Computed values

* monoclinic NbTcS4 (Pm): r²SCAN+rVV10 layer thickness between outermost nuclei 3.17 Å, layer strain when freed 0.0 %, layer spacing in the crystal 6.17 Å, shortest contact between layers 3.54 Å
* tetragonal Ca2FeCoB2 (P-4m2): r²SCAN+rVV10 layer thickness between outermost nuclei 4.47 Å, layer strain when freed 0.3 %, layer spacing in the crystal 8.03 Å, shortest contact between layers 4.24 Å
* CdMn2Br6 (C2/m): r²SCAN+U+rVV10 layer thickness between outermost nuclei 3.12 Å, layer strain when freed 0.0 %, layer spacing in the crystal 6.28 Å, shortest contact between layers 3.82 Å
* monoclinic C8H7KO2S (P2_1/c): r²SCAN+rVV10 layer thickness between outermost nuclei 15.10 Å, layer spacing in the crystal 14.76 Å, shortest contact between layers 2.32 Å
* orthorhombic LiI·H2O (Pmma): r²SCAN+rVV10 layer thickness between outermost nuclei 3.84 Å, layer spacing in the crystal 5.59 Å, shortest contact between layers 2.64 Å
* monoclinic CH4LiO3P (P2_1/c): r²SCAN+rVV10 layer thickness between outermost nuclei 8.13 Å, layer spacing in the crystal 9.12 Å, shortest contact between layers 2.49 Å